DFT results

formula  space group  functional  result
Np<sub>2</sub>AsON  P3m1  r2SCAN  field gradient Vzz (As) 2.94 ×10²¹ V/m²; field gradient's asymmetry (As) 0.00; quadrupole coupling size (As) 22.1 MHz; highest NQR line (As) 11.1 MHz; field gradient Vzz (O) -1.73 ×10²¹ V/m²; field gradient's asymmetry (O) 0.00
LaYS<sub>2</sub>F<sub>2</sub>  P4mm  r2SCAN  field gradient Vzz (F) -2.25 ×10²¹ V/m²; field gradient's asymmetry (F) 0.01
CaAu2Si2  I4/mmm  r2SCAN  field gradient Vzz (Ca) -0.02 ×10²¹ V/m²; field gradient Vzz (Si) -0.75 ×10²¹ V/m²; field gradient's asymmetry (Si) 0.00
PrIrGe  Pnma  r2SCAN  field gradient Vzz (Ge) 4.68 ×10²¹ V/m²; field gradient's asymmetry (Ge) 0.82; quadrupole coupling size (Ge) 22.2 MHz; highest NQR line (Ge) 3.49 MHz
OsTe<sub>2</sub> (osmium ditelluride)  Pa-3  r2SCAN  field gradient Vzz (Te) 30.4 ×10²¹ V/m²; field gradient's asymmetry (Te) 0.00
TlMnPuBr<sub>6</sub>  P-31c  r2SCAN+U  field gradient Vzz (Tl) -2.06 ×10²¹ V/m²; field gradient's asymmetry (Tl) 0.32; field gradient Vzz (Mn) -0.27 ×10²¹ V/m²; field gradient's asymmetry (Mn) 0.57; quadrupole coupling size (Mn) 2.12 MHz; highest NQR line (Mn) 0.602 MHz
VMnPd<sub>2</sub>  P4/mmm  r2SCAN  field gradient Vzz (V) 0.21 ×10²¹ V/m²; field gradient's asymmetry (V) 0.00; quadrupole coupling size (V) 0.266 MHz; highest NQR line (V) 0.057 MHz; field gradient Vzz (Mn) -0.90 ×10²¹ V/m²; field gradient's asymmetry (Mn) 0.00
KCr5O8  C2/m  r2SCAN+U  field gradient Vzz (K) 2.83 ×10²¹ V/m²; field gradient's asymmetry (K) 0.96; quadrupole coupling size (K) 4.12 MHz; highest NQR line (K) 2.35 MHz
ZnNiGeO<sub>4</sub>  P4<sub>1</sub>22  r2SCAN+U  field gradient Vzz (Zn) 2.62 ×10²¹ V/m²; field gradient's asymmetry (Zn) 0.98; quadrupole coupling size (Zn) 7.72 MHz; highest NQR line (Zn) 2.05 MHz; field gradient Vzz (Ni) -0.43 ×10²¹ V/m²; field gradient's asymmetry (Ni) 0.50
Mg2Rh2Zn3  C2/m  r2SCAN  field gradient Vzz (Mg) 0.34 ×10²¹ V/m²; field gradient's asymmetry (Mg) 0.31; quadrupole coupling size (Mg) 1.64 MHz; highest NQR line (Mg) 0.484 MHz; field gradient Vzz (Rh) -1.33 ×10²¹ V/m²; field gradient's asymmetry (Rh) 0.10
Hf<sub>6</sub>ZnSe<sub>2</sub>  P-62m  r2SCAN  field gradient Vzz (Zn) -6.73 ×10²¹ V/m²; field gradient's asymmetry (Zn) 0.00; quadrupole coupling size (Zn) 19.9 MHz; highest NQR line (Zn) 5.96 MHz; field gradient Vzz (Se) -0.20 ×10²¹ V/m²; field gradient's asymmetry (Se) 0.00
NbRh<sub>2</sub>Pd<sub>2</sub>  Cmcm  r2SCAN  field gradient Vzz (Nb) -1.52 ×10²¹ V/m²; field gradient's asymmetry (Nb) 0.49; quadrupole coupling size (Nb) 11.8 MHz; highest NQR line (Nb) 1.93 MHz
Ba<sub>2</sub>Pt<sub>4</sub>In<sub>3</sub>Sn  P-4m2  r2SCAN  field gradient Vzz (Ba) 0.76 ×10²¹ V/m²; quadrupole coupling size (Ba) 4.31 MHz; highest NQR line (Ba) 2.17 MHz; field gradient Vzz (Sn) -4.04 ×10²¹ V/m²; field gradient's asymmetry (Sn) 0.00
BaAu<sub>2</sub>As<sub>2</sub>  P2<sub>1</sub>/m  r2SCAN  field gradient Vzz (Ba) -1.23 ×10²¹ V/m²; field gradient's asymmetry (Ba) 0.12; quadrupole coupling size (Ba) 7.03 MHz; highest NQR line (Ba) 3.52 MHz
Na5AuO2Se  P4/mmm  r2SCAN  field gradient Vzz (O) 10.3 ×10²¹ V/m²; field gradient's asymmetry (O) 0.00; quadrupole coupling size (O) 6.38 MHz; highest NQR line (O) 1.91 MHz; field gradient Vzz (Se) 2.89 ×10²¹ V/m²; field gradient's asymmetry (Se) 0.00
Mg3HfCu8  P3m1  r2SCAN  field gradient Vzz (Hf) -5.47 ×10²¹ V/m²; field gradient's asymmetry (Hf) 0.00; quadrupole coupling size (Hf) 445 MHz; highest NQR line (Hf) 95.4 MHz
ScNi<sub>4</sub>Cd  F-43m  r2SCAN  field gradient Vzz (Sc) 0.00 ×10²¹ V/m²; field gradient Vzz (Ni) -2.00 ×10²¹ V/m²; field gradient's asymmetry (Ni) 0.00; quadrupole coupling size (Ni) 7.83 MHz; highest NQR line (Ni) 3.91 MHz; field gradient Vzz (Cd) 0.00 ×10²¹ V/m²
In5Al  Cm  r2SCAN  field gradient Vzz (Al) -0.75 ×10²¹ V/m²; field gradient's asymmetry (Al) 0.12; quadrupole coupling size (Al) 2.67 MHz; highest NQR line (Al) 0.800 MHz
K<sub>2</sub>SrCdBiSb  Pmc2<sub>1</sub>  r2SCAN+rVV10  field gradient Vzz (Sr) 2.25 ×10²¹ V/m²; field gradient's asymmetry (Sr) 0.13; quadrupole coupling size (Sr) 16.6 MHz; highest NQR line (Sr) 2.76 MHz; field gradient Vzz (Cd) 3.43 ×10²¹ V/m²; field gradient's asymmetry (Cd) 0.86
Mo<sub>2</sub>O<sub>5</sub> (molybdenum pentoxide)  Pmmn  r2SCAN+U+rVV10  field gradient Vzz (Mo) 16.9 ×10²¹ V/m²; field gradient's asymmetry (Mo) 0.42; quadrupole coupling size (Mo) 8.98 MHz; highest NQR line (Mo) 2.61 MHz
Na<sub>2</sub>S (sodium sulfide)  P6<sub>3</sub>/mmc  r2SCAN  field gradient Vzz (S) -1.34 ×10²¹ V/m²; field gradient's asymmetry (S) 0.00; quadrupole coupling size (S) 2.24 MHz; highest NQR line (S) 1.12 MHz
Sc<sub>4</sub>Zn<sub>3</sub>Al  R-3m  r2SCAN  field gradient Vzz (Al) -0.17 ×10²¹ V/m²; field gradient's asymmetry (Al) 0.00; quadrupole coupling size (Al) 0.603 MHz; highest NQR line (Al) 0.181 MHz
C20H16Br2Fe2  P21/c  r2SCAN+rVV10  field gradient Vzz (Fe) 11.8 ×10²¹ V/m²; field gradient's asymmetry (Fe) 0.02; field gradient Vzz (Br) 75.2 ×10²¹ V/m²; field gradient's asymmetry (Br) 0.03; quadrupole coupling size (Br) 562 MHz; highest NQR line (Br) 281 MHz
La<sub>3</sub>Al<sub>4</sub>Sn<sub>2</sub>  P-62m  r2SCAN  field gradient Vzz (La) 7.65 ×10²¹ V/m²; field gradient's asymmetry (La) 0.37; quadrupole coupling size (La) 38.1 MHz; highest NQR line (La) 8.05 MHz; field gradient Vzz (Sn) -17.9 ×10²¹ V/m²; field gradient's asymmetry (Sn) 0.00